First-principles data

* GeInSbSe₄ in R3m: r2SCAN+rVV10 calculated VBM–CBM gap 0.76 eV
* Br₃CsSr in Pnma: GGA-PBE density 3.71 g/cc, formation energy ΔEcp relative to the most competing phases 7 meV per atom, cohesive energy (E_coh) 3.33 eV/atom
* BrClN₂Ti₂ in R3m, freestanding sheet, number of layers: 2: LDA cleavage energy Ecl 0.23 J/m²
* Al₅As₃P₂ in Cm, (010) slab, d_slab = 5.9 Å: GGA-PBEsol nearest-neighbor distance averaged over all atoms 2.381 Å, separation of the film's two opposite outermost atomic planes 4.479 Å, minimum interatomic distance 2.329 Å